Simulation summary

compound & space group & case & method & result \\
\hline
elpasolite Cs$_{2}$NaYbBr$_{6}$ & - & - & r²SCAN & theoretical density 4.36 g cm⁻³; E$_{compound}$ − E$_{competing}$ phases -14 meV/atom; crystal binding energy relative to isolated atoms 3.24 eV/atom \\
tetragonal strontium chromium tungsten oxide Sr$_{2}$CrWO$_{6}$ & I4/mmm & - & r²SCAN & theoretical density 7.00 g cm⁻³; crystal binding energy relative to isolated atoms 6.02 eV/atom; D(E$_{F}$) 0.19 per eV per atom \\
orthorhombic intermetallic Fe$_{2}$Ni$_{3}$Pt$_{3}$ & Pmmm & - & r²SCAN & theoretical density 14.01 g cm⁻³; E$_{compound}$ − E$_{competing}$ phases 16 meV/atom; crystal binding energy relative to isolated atoms 5.30 eV/atom; D(E$_{F}$) 0.56 per eV per atom \\
rhombohedral intermetallic Y$_{4}$Zn$_{3}$Sn$_{4}$ & R3m & without spin polarization & r²SCAN & theoretical density 6.36 g cm⁻³; crystal binding energy relative to isolated atoms 3.78 eV/atom; D(E$_{F}$) 0.156 per eV per atom \\
cubic intermetallic ScPtZn$_{2}$ & Fm-3m & - & r²SCAN & theoretical density 10.10 g cm⁻³; E$_{compound}$ − E$_{competing}$ phases 53 meV/atom; crystal binding energy relative to isolated atoms 3.89 eV/atom; D(E$_{F}$) 0.32 per eV per atom \\
Mo3Pt & P63/mmc & - & r²SCAN & theoretical density 12.90 g cm⁻³; E$_{compound}$ − E$_{competing}$ phases 125 meV/atom; crystal binding energy relative to isolated atoms 5.69 eV/atom; D(E$_{F}$) 0.96 per eV per atom \\
LaNiSn3 & I4mm & no spin & r²SCAN & theoretical density 7.64 g cm⁻³; crystal binding energy relative to isolated atoms 4.20 eV/atom; D(E$_{F}$) 0.267 per eV per atom \\
sulvanite copper tantalum telluride & - & - & GGA-PBE & theoretical density 6.74 g cm⁻³; E$_{compound}$ − E$_{competing}$ phases -83 meV/atom; crystal binding energy relative to isolated atoms 3.81 eV/atom \\